According to r2SCAN, Bi2Ge2Se5 (No. 164) has a unit-cell volume (9 atoms) of 240.6 Å³.